Simulation summary

YSc12In3 in P4/mmm by r2SCAN -> mean Bader atomic volume of yttrium 25.1 Å³, mean Bader atomic volume of scandium 19.4 Å³, mean Bader atomic volume of indium 41.1 Å³
LiVMoO4Cl in P21/m by r2SCAN+U -> m_e* 2.90 mₑ